{"compound": "Hf5PbSe8", "space_group": "C2/m", "method": "rVV10", "unit cell volume [Å³]": 675.0, "number of atoms in the cell": 28}
{"compound": "Sr2Pt3AgGa4", "space_group": "P-4m2", "method": "r2SCAN", "unit cell volume (Z = 1) [Å³]": 202.0}
{"compound": "olivine LiFeAsO₄", "method": "CHGNet 0.3.0 (machine-learned potential)", "remark": "not the ground state", "unit cell volume [Å³]": 327.3, "number of atoms in the cell": 28}
{"compound": "Hf₄PdPtNi₂Si₄", "space_group": "No. 6", "method": "HISS", "unit cell volume (Z = 1) [Å³]": 204.8, "volume per atom [Å³]": 17.07}
{"compound": "MnFe₂CoGe₂", "space_group": "No. 156", "method": "PBEsol", "unit cell volume (Z = 1) [Å³]": 68.40}
{"compound": "Ag₂HgSnSe₄", "space_group": "No. 121", "method": "r2SCAN", "unit cell volume [Å³]": 451.1, "number of atoms in the cell": 16}
{"compound": "Ag₃Sn", "space_group": "No. 59", "method": "PW91", "unit cell volume (Z = 2) [Å³]": 156.5}
{"compound": "InGa4PAs4", "space_group": "R3m", "method": "GAM", "unit cell volume (hexagonal axes) [Å³]": 753.9, "number of formula units Z": 3}
{"compound": "MgCr₄S₈", "space_group": "No. 160", "method": "MACE-MPA-0 (machine-learned potential)", "remark": "doubtful", "unit cell volume (hexagonal axes, 39 atoms) [Å³]": 731.0, "volume per atom [Å³]": 18.74}
{"compound": "Pt₅Si₂", "space_group": "No. 71", "method": "r2SCAN", "unit cell volume (28 atoms) [Å³]": 441.6}
{"compound": "TiPd₅Si₄", "space_group": "No. 123", "method": "HSE06", "unit cell volume [Å³]": 142.8, "number of formula units Z": 1}
{"compound": "Na2MnSnBr6", "space_group": "R3", "method": "PET-OMat-S (machine-learned potential)", "unit cell volume (hexagonal axes, Z = 3) [Å³]": 925.8}
{"compound": "Pb₂InO₃F", "space_group": "No. 129", "method": "SevenNet-0 (machine-learned potential)", "unit cell volume (14 atoms) [Å³]": 235.7, "volume per atom [Å³]": 16.83}
{"compound": "ZnFeO₂", "space_group": "No. 123", "method": "PBEsol", "unit cell volume (4 atoms) [Å³]": 39.44}
{"compound": "Sr₂TiZrO₆", "space_group": "No. 123", "method": "MACE-MPA-0 (machine-learned potential)", "unit cell volume [Å³]": 134.9, "number of formula units Z": 1}
{"compound": "Ti3Co2Al3", "space_group": "P-62m", "method": "PBEsol", "unit cell volume (8 atoms) [Å³]": 114.3}
{"compound": "NaBaScP₂", "space_group": "No. 119", "method": "HSEsol", "unit cell volume (10 atoms) [Å³]": 248.5}
{"compound": "Cs₂WCl₄F₂", "space_group": "No. 139", "method": "r²SCAN+rVV10", "unit cell volume (Z = 2) [Å³]": 508.3}
{"compound": "TiHf₂B₆", "space_group": "No. 191", "method": "mBEEF", "unit cell volume [Å³]": 83.84, "number of atoms in the cell": 9}
{"compound": "Ti5CrMn6", "space_group": "Immm", "method": "r2SCAN", "unit cell volume [Å³]": 302.5, "number of formula units Z": 2}
{"compound": "ZrNbAl₆", "space_group": "No. 65", "method": "MACE-MPA-0 (machine-learned potential)", "unit cell volume [Å³]": 259.7, "number of formula units Z": 2}
{"compound": "NaCl-type ScSe", "method": "rMS-RPBEl", "unit cell volume (Z = 4) [Å³]": 166.3}
{"compound": "BaAu₂", "space_group": "No. 191", "method": "PBEsol", "unit cell volume (3 atoms) [Å³]": 81.60}
{"compound": "InGa₅P₆", "space_group": "No. 156", "method": "GFN1-xTB (tight binding)", "unit cell volume [Å³]": 274.8, "number of formula units Z": 1}